First-principles data

formula  space group  method  result
MoRu₂  C2/m, no. 12  r2SCAN meta-GGA  CIELAB lightness L* 84; a* (CIELAB colour) 1; b* value -1; metric chroma C*ab 1
Cs3Na2VF9  C2/m  r²SCAN+U  ΔE_hull 28 meV/atom; density 4.18 g/cc